Computed values

* magnesium molybdenum selenide (Mg2MoSe3) (space group P-1): r2SCAN+rVV10 cell volume (Z = 6) 751.3 Å³
* strontium lanthanum hydride (SrLaH5) (space group I4_1md): DFT-r2SCAN volume of the unit cell 366.5 Å³, number of atoms in the cell 28